Computed values

La₄N₄NiPd [Cmmm, orthorhombic], biaxial ε∥ = +3.6%, (001) plane; PET-OMat-S (machine-learned potential); strain energy: 27.58 meV/atom; avg. in-plane stress (+ = tension): 6.625 GPa
Ba₅GaIn₂ [Pbam, orthorhombic]; r²SCAN; magnetic moment per atom: 0.00 μ_B/atom
NiS2 [P21/c]; r2SCAN+rVV10; energy per unit area required to peel a layer from the bulk: 28.4 meV Å⁻²; energy cost per atom of exfoliating a layer: 132 meV/atom; monolayer ionization potential: 5.45 eV; E_vac − E_CBM (monolayer): 4.36 eV
Al₁₆Ru₇Sc₆ [Fm3̄m, cubic]; r²SCAN; volume-normalized absorption cross section of a small nanosphere in water (400–700 nm): 22 μm²/μm³; volume-normalized absorption cross section of a small nanosphere in water (700–1350 nm): 5.2 μm²/μm³
Ir₂PdY₄ [R3̄m, rhombohedral], (0001) surface, 15.6 Å thick layer; HSE06; theoretical electronic band gap: 0.00 eV
MoS₂ (molybdenum(IV) sulfide) [P6₃/mmc, hexagonal], Nd_Mo; r2SCAN+rVV10 with HSE06 band edges (remark: further charges may be stable; The perfect crystal gains by a distortion that a defect or a carrier set off in another calculation, so it is probably unstable at 0 K, and these numbers are for the undistorted form); zero-phonon transition energy for electron capture by the q = 0 defect: 1.25 eV; lattice relaxation energy for electron capture by the 0 charge state: 0.04 eV; peak emission energy Eem for electron capture at charge 0 (if radiative): 1.21 eV; photoluminescence linewidth at room temperature for recombination of a conduction-band electron with the defect in charge state 0: 0.11 eV
MgMnTe₄ [P2₁/c, monoclinic]; r2SCAN+rVV10; me* (DOS): 1.1 mₑ; effective DOS Nc (T = 300 K): 3.1e+19 per cm³; energy separation to the next conduction band of the same spin: 0.06 eV; hole eff. mass: 0.41 mₑ; valence band DOS mass: 0.62 mₑ; effective density of states in the valence band at room temperature: 1.2e+19 per cm³
NASICON-type As₃Hf₂NaO₁₂; r2SCAN+rVV10; shear modulus: 44 GPa; elastic modulus: 112 GPa